Simulation summary

| formula | space group | case | functional | remark | result |
|---|---|---|---|---|---|
| K₃MnSc₃Se₈ | R-3m, no. 166 | - | r2SCAN+rVV10 | - | m_e* 0.87 m_e |
| MgPd5In2 | I4/mmm | - | DFT (r2SCAN) | - | spectral reflectance R(λ) at 450 nm 50 %; spectral reflectance R(λ) at 550 nm 56 %; spectral reflectance R(λ) at 633 nm 64 %; spectral reflectance R(λ) at 650 nm 65 % |
| CdGa4Sb4Se | R3m | - | r2SCAN+rVV10 | - | ρ 5.59 g/cm^3; decomposition energy (negative if stable) 7 meV atom⁻¹; atomization energy per atom 3.04 eV atom⁻¹ |
| BiZn₂VO₆ | P-1, no. 2 | Bi_Zn defect, 2i Wyckoff site with reduced coordinates (0.28, 0.91, 0.59) | r2SCAN with HSE06 band edges | further charges may be stable | full width at half maximum of the emission band at 300 K for electron capture at charge +2 0.56 eV |